{"formula": "Mo1 Nb1 Ta2", "sg": "Fm3̄m", "xc": "PET-MAD-S 1.6 (machine-learned potential)", "volume of the unit cell (Z = 4) [Å³]": 279.4}
{"formula": "Te", "sg": "P3₁21", "xc": "LDA", "cell volume (3 atoms) [Å³]": 93.93}
{"formula": "ordered Ba₀.₅Sr₀.₅Hf₀.₅Ti₀.₅O₃", "sg": "Pmmm", "xc": "PBEsol+U", "unit-cell volume [Å³]": 131.5, "number of atoms in the cell": 10}
{"formula": "In1 Ni6 Sb1", "sg": "P6̄m2", "xc": "r2SCAN", "cell volume (8 atoms) [Å³]": 100.2}
{"formula": "As1 Cu3", "sg": "Pm3̄m", "xc": "PET-OMat-S (machine-learned potential)", "cell volume [Å³]": 94.51, "number of formula units Z": 1, "volume per atom [Å³]": 23.63}
{"formula": "Sc8 Se1 Te3", "sg": "Amm2", "xc": "MACE-MPA-0 (machine-learned potential)", "volume of the unit cell [Å³]": 527.8, "number of formula units Z": 2}
{"formula": "Ge2 La1 Pt2 Sc1", "sg": "P3̄m1", "xc": "PBEsol", "unit cell volume (6 atoms) [Å³]": 116.2}
{"formula": "Ti3Rh6Fe2Co", "sg": "C2/m", "xc": "PET-OMat-S (machine-learned potential)", "cell volume (Z = 2) [Å³]": 328.9}
{"formula": "As1 Fe1 Na1", "sg": "P4/nmm", "xc": "LDA", "cell volume V (Z = 2) [Å³]": 98.48}
{"formula": "Ru1 W3", "sg": "Pm3̄n", "xc": "OFR2", "volume of the conventional unit cell [Å³]": 122.6, "number of formula units Z": 2}
{"formula": "As2 Ni2 Zn1", "sg": "R3̄m", "xc": "r2SCAN+rVV10", "unit cell volume (hexagonal axes, Z = 3) [Å³]": 234.3, "volume per atom [Å³]": 15.62}
{"formula": "Ni1 Pd2 Si2", "sg": "P3m1", "xc": "GAM", "remark": "doubtful: it relaxed to a cell whose proportions differ from the given one's by over 8%", "unit-cell volume [Å³]": 154.7, "number of formula units Z": 2}
{"formula": "Mn3 Ni1 Y2", "sg": "R3̄m", "xc": "r2SCAN", "cell volume (hexagonal axes, Z = 3) [Å³]": 333.5, "volume per atom [Å³]": 18.53}
{"formula": "Ge1 Ir1 Pd1", "sg": "P4/nmm", "xc": "SevenNet-0 (machine-learned potential)", "volume of the conventional unit cell (6 atoms) [Å³]": 94.20}
{"formula": "Al1 Ga1 O3", "sg": "R3c", "xc": "PET-OMat-S (machine-learned potential)", "volume of the conventional unit cell (hexagonal axes, 30 atoms) [Å³]": 281.5, "volume per atom [Å³]": 9.382}
{"formula": "Al2 O4 V1", "sg": "P4₁22", "xc": "r2SCAN", "unit cell volume (28 atoms) [Å³]": 266.3}
{"formula": "B1 Cu2 Nb2", "sg": "C2/c", "xc": "r2SCAN", "volume of the unit cell (160 atoms) [Å³]": 2077}
{"formula": "Ag3 Ni1", "sg": "Pm3̄m", "xc": "EAM (force field)", "unit cell volume [Å³]": 63.43, "number of formula units Z": 1}
{"formula": "monoclinic Li₂TiO₃", "xc": "r2SCANh", "cell volume V (48 atoms) [Å³]": 419.0, "volume per atom [Å³]": 8.730}
{"formula": "Ag4AuSnSb2", "sg": "P-4m2", "xc": "PBEsol", "cell volume [Å³]": 159.4, "number of formula units Z": 1}
{"formula": "Al2 C3 Hf2 Pb1", "sg": "R3̄m", "xc": "r2SCAN", "cell volume (hexagonal axes, 48 atoms) [Å³]": 715.7}
{"formula": "Cl1 K1 O4", "sg": "I4̄2m", "xc": "PBE", "volume of the conventional unit cell [Å³]": 220.8, "number of atoms in the cell": 12}
{"formula": "Bi1 Cu1 O2", "sg": "C2/m", "xc": "PBEsol", "unit cell volume [Å³]": 269.4, "number of atoms in the cell": 16}
{"formula": "CaSn3Se4", "sg": "Pm-3m", "xc": "optB88-vdW", "unit cell volume (Z = 1) [Å³]": 224.6, "volume per atom [Å³]": 28.07}